{"formula": "Rb2PbIn2O6", "sg": "C2/m", "xc": "r²SCAN", "E(VB) − E(VB−1) [eV]": 0.00}
{"formula": "Sr2ZnO2Br2", "sg": "I4/mmm", "xc": "r2SCAN+rVV10", "E(VB) − E(VB−1) [eV]": 1.47}
{"formula": "AlYbPO", "sg": "Pmc2_1", "xc": "r²SCAN", "E(VB) − E(VB−1) [eV]": 0.00}
{"formula": "PbCsPO4", "sg": "Pnma", "xc": "r²SCAN", "E(VB) − E(VB−1) [eV]": 0.00}